Calculated properties

Sc2CrN3 (space group P-3m1) / r2SCAN / crystallographic density Dx: 4.89 g cm⁻³ / energy relative to the most stable decomposition products: 2 meV per atom / atomization energy per atom: 6.06 eV atom⁻¹
iron-zirconium-boron glass (75 at.% Fe, 5 at.% Zr and 20 at.% B) / r2SCAN (remark: a learned potential made the glass) / mass density ρm: 7.29 g cm⁻³